{"compound": "YPt8", "space_group": "I4/mmm", "method": "r2SCAN meta-GGA", "ΔE_hull [meV atom⁻¹]": 50, "E_coh [eV atom⁻¹]": 5.95, "DOS at the Fermi level [per eV per atom]": 1.07, "Sommerfeld parameter γ from the bare DOS at E_F [mJ/(mol K²)]": 22.68, "theoretical density [g/cm^3]": 18.86, "formation energy per atom including spin-orbit coupling [eV atom⁻¹]": -0.419}
{"compound": "tetragonal MgRh2Bi", "space_group": "P4/mmm", "method": "r2SCAN meta-GGA", "ΔE_hull [meV atom⁻¹]": 90, "E_coh [eV atom⁻¹]": 4.02, "DOS at the Fermi level [per eV per atom]": 0.32, "Sommerfeld parameter γ from the bare DOS at E_F [mJ/(mol K²)]": 3.00, "theoretical density [g/cm^3]": 10.84, "formation energy per atom including spin-orbit coupling [eV atom⁻¹]": -0.248}
{"compound": "tetragonal BaMgRhZn2", "space_group": "P4/mmm", "method": "r2SCAN meta-GGA", "ΔE_hull [meV atom⁻¹]": 48, "E_coh [eV atom⁻¹]": 2.76, "DOS at the Fermi level [per eV per atom]": 0.56, "Sommerfeld parameter γ from the bare DOS at E_F [mJ/(mol K²)]": 6.55, "theoretical density [g/cm^3]": 5.47}
{"compound": "theta-Ni2Si", "method": "r2SCAN meta-GGA", "ΔE_hull [meV atom⁻¹]": 50, "E_coh [eV atom⁻¹]": 5.14, "DOS at the Fermi level [per eV per atom]": 0.56, "Sommerfeld parameter γ from the bare DOS at E_F [mJ/(mol K²)]": 3.96, "theoretical density [g/cm^3]": 7.56, "measured": "density = 7.88 g/cm³ (θ, hexagonal, X-ray)"}
{"compound": "hexagonal Cs6TcP4", "space_group": "P63mc", "method": "r2SCAN+rVV10", "ΔE_hull [meV atom⁻¹]": 0.0, "E_coh [eV atom⁻¹]": 2.83, "DOS at the Fermi level [per eV per atom]": 0.41, "Sommerfeld parameter γ from the bare DOS at E_F [mJ/(mol K²)]": 10.7, "theoretical density [g/cm^3]": 3.99}
{"compound": "trigonal Ti2Ta4W3", "space_group": "P-3m1", "method": "r2SCAN meta-GGA", "ΔE_hull [meV atom⁻¹]": 47, "E_coh [eV atom⁻¹]": 7.26, "DOS at the Fermi level [per eV per atom]": 0.88, "Sommerfeld parameter γ from the bare DOS at E_F [mJ/(mol K²)]": 18.72, "theoretical density [g/cm^3]": 14.95, "formation energy per atom including spin-orbit coupling [eV atom⁻¹]": -0.025}
{"compound": "hexagonal SrAu2Sn", "space_group": "P63/mmc", "method": "r2SCAN meta-GGA", "ΔE_hull [meV atom⁻¹]": 59, "E_coh [eV atom⁻¹]": 3.58, "DOS at the Fermi level [per eV per atom]": 0.42, "Sommerfeld parameter γ from the bare DOS at E_F [mJ/(mol K²)]": 4.00, "theoretical density [g/cm^3]": 9.88, "formation energy per atom including spin-orbit coupling [eV atom⁻¹]": -0.598}
{"compound": "orthorhombic La3CO2", "space_group": "Fddd", "method": "r2SCAN meta-GGA", "ΔE_hull [meV atom⁻¹]": 0.0, "E_coh [eV atom⁻¹]": 6.35, "DOS at the Fermi level [per eV per atom]": 0.24, "Sommerfeld parameter γ from the bare DOS at E_F [mJ/(mol K²)]": 3.42, "theoretical density [g/cm^3]": 6.92}
{"compound": "tetragonal Sr2Ca2In2N", "space_group": "I41/amd", "method": "r2SCAN meta-GGA", "ΔE_hull [meV atom⁻¹]": 25, "E_coh [eV atom⁻¹]": 3.17, "DOS at the Fermi level [per eV per atom]": 0.42, "Sommerfeld parameter γ from the bare DOS at E_F [mJ/(mol K²)]": 6.93, "theoretical density [g/cm^3]": 4.31}
{"compound": "monoclinic Rb2Cu3CoF12", "space_group": "C2/m", "method": "r2SCAN+U", "ΔE_hull [meV atom⁻¹]": 0.0, "DOS at the Fermi level [per eV per atom]": 0.07, "Sommerfeld parameter γ from the bare DOS at E_F [mJ/(mol K²)]": 2.9, "theoretical density [g/cm^3]": 4.09}
{"compound": "monoclinic Tl2MgU2Se6", "space_group": "C2/m", "method": "r2SCAN+rVV10", "ΔE_hull [meV atom⁻¹]": 37, "E_coh [eV atom⁻¹]": 4.37, "DOS at the Fermi level [per eV per atom]": 0.21, "Sommerfeld parameter γ from the bare DOS at E_F [mJ/(mol K²)]": 5.6, "theoretical density [g/cm^3]": 6.90, "formation energy per atom including spin-orbit coupling [eV atom⁻¹]": -1.187}
{"compound": "tetragonal Sc2Au3", "space_group": "I4/mmm", "method": "r2SCAN meta-GGA", "ΔE_hull [meV atom⁻¹]": 10, "E_coh [eV atom⁻¹]": 4.52, "DOS at the Fermi level [per eV per atom]": 0.45, "Sommerfeld parameter γ from the bare DOS at E_F [mJ/(mol K²)]": 5.30, "theoretical density [g/cm^3]": 12.04, "formation energy per atom including spin-orbit coupling [eV atom⁻¹]": -0.883}
{"compound": "monoclinic Ta5Nb5W2", "space_group": "C2/m", "method": "r2SCAN meta-GGA", "ΔE_hull [meV atom⁻¹]": 8, "E_coh [eV atom⁻¹]": 7.36, "DOS at the Fermi level [per eV per atom]": 1.07, "Sommerfeld parameter γ from the bare DOS at E_F [mJ/(mol K²)]": 30.4, "theoretical density [g/cm^3]": 13.65, "formation energy per atom including spin-orbit coupling [eV atom⁻¹]": -0.031}
{"compound": "orthorhombic BaCu4As2", "space_group": "Cmmm", "method": "r2SCAN meta-GGA", "ΔE_hull [meV atom⁻¹]": 18, "E_coh [eV atom⁻¹]": 3.76, "DOS at the Fermi level [per eV per atom]": 0.40, "Sommerfeld parameter γ from the bare DOS at E_F [mJ/(mol K²)]": 6.58, "theoretical density [g/cm^3]": 6.95}
{"compound": "CaPt2", "space_group": "P63/mmc", "method": "r2SCAN meta-GGA", "ΔE_hull [meV atom⁻¹]": 62, "E_coh [eV atom⁻¹]": 5.44, "DOS at the Fermi level [per eV per atom]": 0.46, "Sommerfeld parameter γ from the bare DOS at E_F [mJ/(mol K²)]": 3.27, "theoretical density [g/cm^3]": 12.71, "formation energy per atom including spin-orbit coupling [eV atom⁻¹]": -0.936}
{"compound": "monoclinic CuNiS4", "space_group": "C2/c", "method": "r2SCAN+rVV10", "ΔE_hull [meV atom⁻¹]": 151, "E_coh [eV atom⁻¹]": 3.74, "DOS at the Fermi level [per eV per atom]": 0.37, "Sommerfeld parameter γ from the bare DOS at E_F [mJ/(mol K²)]": 5.22, "theoretical density [g/cm^3]": 3.89}
{"compound": "rhombohedral ZrVMn4", "space_group": "R3m", "method": "r2SCAN meta-GGA", "ΔE_hull [meV atom⁻¹]": 141, "E_coh [eV atom⁻¹]": 3.90, "DOS at the Fermi level [per eV per atom]": 0.76, "Sommerfeld parameter γ from the bare DOS at E_F [mJ/(mol K²)]": 10.68, "theoretical density [g/cm^3]": 6.56}
{"compound": "LaFe2Al3", "space_group": "P6/mmm", "method": "r2SCAN meta-GGA", "ΔE_hull [meV atom⁻¹]": 119, "E_coh [eV atom⁻¹]": 4.27, "DOS at the Fermi level [per eV per atom]": 0.59, "Sommerfeld parameter γ from the bare DOS at E_F [mJ/(mol K²)]": 8.28, "theoretical density [g/cm^3]": 5.13}
{"compound": "triclinic Cu2MnV3(PO4)6", "space_group": "P1", "method": "r2SCAN+U", "ΔE_hull [meV atom⁻¹]": 39, "DOS at the Fermi level [per eV per atom]": 0.25, "Sommerfeld parameter γ from the bare DOS at E_F [mJ/(mol K²)]": 21.6, "theoretical density [g/cm^3]": 3.50}
{"compound": "rhombohedral Ba6RhS", "space_group": "R-3", "method": "r2SCAN meta-GGA", "ΔE_hull [meV atom⁻¹]": 90, "E_coh [eV atom⁻¹]": 3.23, "DOS at the Fermi level [per eV per atom]": 0.70, "Sommerfeld parameter γ from the bare DOS at E_F [mJ/(mol K²)]": 13.20, "theoretical density [g/cm^3]": 4.02}
{"compound": "Co7Ru", "space_group": "Fm-3m", "method": "r2SCAN meta-GGA", "ΔE_hull [meV atom⁻¹]": 70, "E_coh [eV atom⁻¹]": 4.85, "DOS at the Fermi level [per eV per atom]": 0.64, "Sommerfeld parameter γ from the bare DOS at E_F [mJ/(mol K²)]": 12.00, "theoretical density [g/cm^3]": 9.34}
{"compound": "Hf9Ni11", "space_group": "I4/m", "method": "r2SCAN meta-GGA", "ΔE_hull [meV atom⁻¹]": 76, "E_coh [eV atom⁻¹]": 5.85, "DOS at the Fermi level [per eV per atom]": 0.50, "Sommerfeld parameter γ from the bare DOS at E_F [mJ/(mol K²)]": 23.4, "theoretical density [g/cm^3]": 12.17, "formation energy per atom including spin-orbit coupling [eV atom⁻¹]": -0.434}
{"compound": "orthorhombic YRu2Ga3", "space_group": "Cmcm", "method": "r2SCAN meta-GGA", "ΔE_hull [meV atom⁻¹]": 43, "E_coh [eV atom⁻¹]": 4.73, "DOS at the Fermi level [per eV per atom]": 0.53, "Sommerfeld parameter γ from the bare DOS at E_F [mJ/(mol K²)]": 7.56, "theoretical density [g/cm^3]": 8.01}
{"compound": "orthorhombic SrCa6Sn3N2", "space_group": "Cmmm", "method": "r2SCAN meta-GGA", "ΔE_hull [meV atom⁻¹]": 13, "E_coh [eV atom⁻¹]": 3.72, "DOS at the Fermi level [per eV per atom]": 0.12, "Sommerfeld parameter γ from the bare DOS at E_F [mJ/(mol K²)]": 3.5, "theoretical density [g/cm^3]": 3.98, "formation energy per atom including spin-orbit coupling [eV atom⁻¹]": -0.920}